Zr2CoCuGe2 in P3m1 was studied in r²SCAN, where its E_f equals -0.65 eV per atom.

Within r²SCAN, MnPtPaO6 in C2/c is found to have a mean local plus induced spin moment per Mn atom of 4 μB.